r2SCAN+U predicts that Ca3TiO4 (P-1) (remark: the magnetic order is undecided) has a total spin moment per formula unit of 0.67 μB.
DFT (LDA) predicts that MoMnGe (P-62m) (remark: another spin order may be lower) has a total spin moment per formula unit of 1.44 μB.
DFT-r2SCAN gives Ti4Pd20AgAu11In4 (P2/m) a total spin moment per formula unit of 0.00 μB.
DFT-r2SCAN gives GdMgPd2 (Fm-3m) a total spin moment per formula unit of 0.00 μB.
PBEsol+SOC gives NpS2 (P4/nmm) (remark: another spin order may be lower) a total spin moment per formula unit of 3.12 μB.
PBE+U gives CaCr4O7 (C2/c) (remark: another spin order may be lower) a total spin moment per formula unit of 12.0 μB.
DFT-PBE predicts that Ni3InH (P63/mmc) has a total spin moment per formula unit of 0.00 μB.
DFT-r2SCAN predicts that BaBeO2 (R-3c) has a total spin moment per formula unit of 0.00 μB.
DFT-HSE06 predicts that Mg3ZnO4 (I4/mmm) has a total spin moment per formula unit of 0.00 μB.
DFT-r2SCAN gives CsBa2CaF7 (P4/mbm) a total spin moment per formula unit of 0.00 μB.
DFT-r2SCAN gives RbBa2La5Cu10Au2 (R-3m) a total spin moment per formula unit of 0.00 μB.
AM05 predicts that Fe2CoPt2Ni3 (Pmmm) (remark: another spin order may be lower) has a total spin moment per formula unit of 10.36 μB.